Compound  Symmetry  Method  Result
Cs₃Ca₂F₇  I4/mmm, No. 139  r2SCAN+rVV10  cell volume 499.0 Å³; number of formula units Z 2
UPt3  P63/mmc  GGA-PBEsol  cell volume 138.1 Å³; number of atoms in the cell 8